Simulation summary

Ba3Pd9Sn2 (space group Immm) was studied in r2SCAN meta-GGA, where its ε′(633 nm) equals -1.2 and its imaginary part of the dielectric function at 633 nm equals 14.

Within r2SCAN meta-GGA, Co8Fe4Si3Ge (space group P4/mmm) (remark: doubtful) is found to have a near-EF spin polarization of -25.17 %.

Within r2SCAN meta-GGA, ZrNbB2 (space group Amm2) is found to have an ε′(633 nm) of 5.8 and an imaginary part of the dielectric function at 633 nm of 19.

Within DD-RSH-CAM, Zr on Pr's site in Rb3Pr3P4S16 (space group P-1) (site 2i at 0.27 0.98 0.53) (remark: 4f levels left out) is found to have a (+/0) level relative to the valence band maximum of 2.58 eV, a (+/0) level's depth below the conduction band minimum of 1.56 eV and a (0/−) level relative to the valence band maximum of 3.96 eV.

CdZnS2 (space group Cm) (T/K = 300) was studied in r2SCAN meta-GGA, where its cutoff frequency for 50% of the phonon heat transport equals 38 1/cm and its cutoff frequency for 90% of the phonon heat transport equals 82 1/cm.

Na2CmF6 (space group P-3) was studied in r2SCAN meta-GGA, where its effective mass of electrons in the (001) plane equals 7.2 m_e and its electron effective mass along c equals 11 m_e.

Within r2SCAN meta-GGA, Ag6CrF12 (space group R-3) is found to have a K/μ of 5.56, a vl of 3.84 km/s, a transverse sound velocity of 1.46 km/s, a vm of 1.66 km/s, a Debye temperature θD of 203 K and a theoretical minimum κL of 0.64 W m-1 K-1.

Within r²SCAN+rVV10, NaSr2NpTe4 (space group P2/m) is found to have an energy separation to the next valence band of the same spin of 0.14 eV.

MgZn4SSe4 (space group I-4m2) (+2% axial strain in the [001] direction) was studied in HSE06 hybrid DFT, where its volume equals 23.2 Å3/atom.

Within r2SCAN meta-GGA, amorphous Ni54Ti27Mo19 (remark: a learned potential made the glass; this method failed its lab check) is found to have a κ_total at 300 K of 5.47 W m-1 K-1, an electronic thermal conductivity κe at T = 300 K of 4.65 W m-1 K-1 and a κL(300 K) of 0.82 W m-1 K-1.

Within r2SCAN meta-GGA, Ag2SiS3 (space group Cc) (remark: signs depend on the cell's orientation) is found to have an electro-optic tensor element r13 of 1.08 pm/V, an electro-optic tensor element r33 of -0.97 pm/V, an electro-optic tensor element r31 of -0.82 pm/V and an electro-optic tensor element r53 of -0.27 pm/V.

Within r2SCAN meta-GGA, Ti6MoAl (space group R-3m) is found to have a bare plasma frequency ωpl of 1.90 eV, a Fermi-surface rms average of vF of 1.54 ×10⁵ m/s, a ρλ of 23.0 ×10⁻¹⁶ Ω m², a min. plasma freq. of 1.48 eV, a highest plasma frequency ωp in any direction of 2.08 eV and a ρλ product along the best axis of 19.7 ×10⁻¹⁶ Ω m².

amorphous Al0.8Hf0.2O0.64N0.64 was studied in r²SCAN+rVV10 (remark: a learned potential made the glass; this method failed its lab check; its conductivities tend to be low), where its κAF(600 K) equals 1.31 W m-1 K-1.

A C_Ge center in Ba2Ge (space group Pnma) (in the growth limit that most favours this defect) was studied in r²SCAN with HSE06 band edges (remark: further charges may be stable), where its defect formation energy at the valence band maximum (q = +3) equals 2.16 eV, its defect formation energy at the valence band maximum (q = +2) equals 1.82 eV and its defect formation energy at the valence band maximum (q = +1) equals 1.85 eV.

F on Te's site in Cu2CdSnTe3S (space group Cm) (site 4b at 0.13 0.25 0.76, in the growth that favours it most) was studied in r²SCAN+rVV10 with HSE06 band edges, where its defect formation energy at the valence band maximum (q = +1) equals 1.03 eV, its defect formation energy at the valence band maximum (q = 0) equals 1.64 eV and its defect formation energy at the valence band maximum (q = -1) equals 1.87 eV.

C20H32Cl2CuN4O12 (space group P-1) was studied in r²SCAN+rVV10 shifted to the HSE06 gap, where its static refractive index n(0) equals 1.84, its high-frequency relative permittivity equals 3.38, its refractive index n (λ = 589 nm) equals 1.95, its long-wavelength birefringence equals 0.655, its birefringence value (Δn) at λ = 589 nm equals 0.872 and its lowest photon energy with direct absorption coefficient α_dir ≥ 1 μm⁻¹ equals 3.04 eV.

Ce(IO3)4 (space group P42/n) was studied in r²SCAN+rVV10, where its nearest-neighbour bond length d(I–O) equals 1.80 Å and its nearest-neighbour bond length d(Ce–O) equals 2.34 Å.

LaAsS (space group Pnma) was studied in GGA-PBEsol, where its lattice parameter a equals 17.49 Å, its b-axis length equals 3.932 Å, its cell length c equals 4.009 Å, its density ρ equals 5.925 g/cm3 and its avg. NN distance rNN equals 2.776 Å.

Within r²SCAN+U, Li3Cu4NiO8 (space group C2/m) is found to have a volume of 9.1 Å3/atom.

Within r2SCAN meta-GGA, NaPd3Hg5 (space group Aem2) is found to have a density ρ of 11.52 g/cm3, a ΔE vs. competing phases of 18 meV atom⁻¹, a cohesive energy per atom of 1.98 eV/atom and a density of states at the Fermi energy of 0.29 per eV per atom.

Within PBEsol+DMFT at 600 K with a fixed double counting, MnFe4Ga (space group P3m1) (double counting: fixed, bands: pbesol, kelvin: 600) is found to have a percentage of magnetic-ion-derived states at the poorer edge of the DMFT gap Eg, reported as 0 if Eg is zero or set by a wide band of 0.00 % and an average long-lived magnetic moment of the Fe atoms from DMFT of 1.44 μB.

Within r2SCAN meta-GGA, DyNi10Si2 (space group P4/nmm) is found to have an electric field gradient Vzz at Si of -3.10 ×10²¹ V/m² and a Si-site field-gradient asymmetry parameter of 0.50.

CaBi2O5 (space group Cmcm) was studied in r²SCAN with spin–orbit coupling (remark: The undoped crystal's own electrons and holes change the coefficient by 10 μV/K or more up to 10²¹ per cm³ at 300 K, up to 10²¹ at 600 K and up to 10²¹ at 900 K, and the second set's often at heavier doping and lower temperature too. Those values, of which some even have their sign reversed, hang on the overlap, and on giving electrons and holes the same relaxation time. r2SCAN can close a real gap. HSE06 gives these bands no gap), where its Seebeck coefficient at zero doping and 600 K with 1/τ(E) ∝ DOS(E) equals 2 uV/K and its Seebeck coefficient at zero doping and 900 K with 1/τ(E) ∝ DOS(E) equals 4 uV/K.

Within r2SCAN meta-GGA, Mg7Pd2Zn2 (space group C2/m) is found to have a bulk resistivity times mean free path along the axis where the product is largest of 16.6 ×10⁻¹⁶ Ω m².

Within HSE06 hybrid DFT, MgZnSnSe4 (space group I-4) is found to have a calculated energy band gap of 2.19 eV.

Within r2SCAN meta-GGA, Ca3Cu3Ge (space group C2/m) is found to have an electric field gradient Vzz at Ge of 5.85 ×10²¹ V/m², a Ge-site field-gradient asymmetry parameter of 0.48, a modulus of the germanium nuclear quadrupole coupling e²Qq/h of 27.7 MHz and a highest Ge NQR frequency of 4.53 MHz.

Within r²SCAN+rVV10, I4/mmm La2BiO2(101) on Fm-3m PbS(111) is found to have a minimum atom–atom distance between film and substrate of 2.69 Å.

Within GGA-PBEsol, a (10-10) slab of Au2In6Sn (space group P-3m1) (16.1 Å thick film) (remark: doubtful) is found to have a DOS within ~0.2 eV of EF of 0.340 states/eV per atom.

MgHf4In5 (space group P4/mmm) was studied in r2SCAN meta-GGA, where its unscreened intraband plasma energy equals 4.35 eV, its unscreened plasma energy (minimum over polarisation directions) equals 2.88 eV, its lowest plasmon energy equals 13.65 eV, its total solar absorptance of an opaque surface equals 42 %, its VLT (10 nm film) equals 21 % and its hyperbolic bandwidth equals 0.00 eV.

Y5Si4 (space group Pnma) was studied in r2SCAN meta-GGA, where its per-axis rms displacement of Y atoms from equilibrium at 0 K equals 0.040 Å and its per-axis rms displacement of Si atoms from equilibrium at 0 K equals 0.053 Å.

An Al_Ti center in Ag2Ti4O9 (space group C2/m) (on the 4i (0.3, 0, 0.61) site) was studied in r²SCAN with HSE06 band edges (remark: further charges may be stable), where its luminescence band width at 300 K for capture of an electron by the defect with charge 0 equals 0.53 eV.

AgBi2F8 (space group C2/m) was studied in r²SCAN shifted to the HSE06 gap, where its calculated absorption onset relative to the band gap equals 0.08 eV, its lowest photon energy with direct absorption coefficient α_dir ≥ 10 μm⁻¹ equals 2.26 eV, its direct optical absorption coefficient α at λ = 589 nm equals 0.00 per μm and its limiting efficiency of a 0.5-micrometre-thick solar cell based on the direct absorption spectrum equals 17.0 %.